## monoclinic Li2ZrO3 in C2/c
rigid-ion Morse (force field) results
cell volume V: 242.3 Å³
number of formula units Z: 4

## tetragonal Al2 Co2 Ge2 Mn2 Sr1 in #99
r²SCAN results
cell volume V: 145.1 Å³
number of atoms in the cell: 9

## orthorhombic Pb3 S4 Sn1 in #31
MACE-MPA-0 (machine-learned potential) results
cell volume V: 432.5 Å³
number of atoms in the cell: 16

## α-Nb₂C in #62
r²SCAN results
cell volume V (Z = 4): 168.8 Å³
volume per atom: 14.07 Å³